- Ni3TiHf2 (space group Pmmn, #59): DFT-r2SCAN wavelength of the dip in R(λ) 460 nm, R at the reflectance dip 48 %
- Al2Ga2MgCa (space group P-3m1, #164): DFT-r2SCAN wavelength of the dip in R(λ) 690 nm, R at the reflectance dip 61 %
- Ag2HgSnTe4 (space group I-42m): r2SCAN+rVV10 wavelength of the dip in R(λ) 550 nm, R at the reflectance dip 28 %
- TaSc4N5 (space group Immm, #71): DFT-r2SCAN wavelength of the dip in R(λ) 500 nm, R at the reflectance dip 10 %
- YAlGe (space group I4/mmm): DFT-r2SCAN wavelength of the dip in R(λ) 510 nm, R at the reflectance dip 47 %
- NiS2 (space group P2_1/c, #14): r2SCAN+rVV10 wavelength of the dip in R(λ) 470 nm, R at the reflectance dip 33 %
- Ag4YCa (space group Cmmm, #65): DFT-r2SCAN wavelength of the dip in R(λ) 630 nm, R at the reflectance dip 45 %
- ordered LaIn0.2Ga0.8 (space group P4/mmm, #123): DFT-r2SCAN wavelength of the dip in R(λ) 630 nm, R at the reflectance dip 58 %
- Cu2SrSi (space group R-3m, #166): DFT-r2SCAN wavelength of the dip in R(λ) 460 nm, R at the reflectance dip 29 %
- Sn3Zn6Ba2 (space group P-62m, #189): DFT-r2SCAN wavelength of the dip in R(λ) 700 nm, R at the reflectance dip 49 %
- GaCu6Ca12 (space group Im-3, #204): DFT-r2SCAN wavelength of the dip in R(λ) 660 nm, R at the reflectance dip 60 %
- Sr2Ir2Cu (space group Immm): DFT-r2SCAN wavelength of the dip in R(λ) 600 nm, R at the reflectance dip 43 %